DFT results

- BeCuAuSiSe4 (I-4, #82): optPBE-vdW (remark: doubtful: the cell and its end members may not have kept one structure) energy of mixing from BeCu2SiSe4 and BeAu2SiSe4 in the I-42m structure 8.105 meV/atom